First-principles data

| Formula | Symmetry | System | measured | Functional | Result |
|---|---|---|---|---|---|
| rock-salt NbC | Fm3̄m | element: Nb | standard entropy 8.9 cal/(mol K) (298 K), heat capacity 37.35 J/(mol K) (NaCl type, ceramic, 293 K) | r2SCAN, harmonic | r2SCAN ratio of the top to the bottom of the first phonon gap (1 if gapless) 2.17; vibrational zero-point energy at the r²SCAN level 69.8 meV per atom; S_vib(298 K, r2SCAN) 36.4 J/(mol K); r²SCAN-calculated harmonic lattice heat capacity Cv at 298 K 37.0 J/(mol K); Nb phonon band center from r2SCAN 184 cm⁻¹; RMS displacement of Nb along one axis at 298 K (r2SCAN) 0.054 Å |
| tantalum titanium carbide Ta₂TiC₃ | Immm | - | - | PET-OMAD-S (machine-learned potential) | lowest zone-centre optic mode frequency (negative when imaginary) 133.2 cm⁻¹; mean linear expansion coefficient α at 300 K 6.124 10⁻⁶/K; macroscopic Grüneisen parameter at 300 K 1.827; CP(T = 300 K) 108.96 J/(mol K); S(298.15 K) 113.04 J/(mol K) |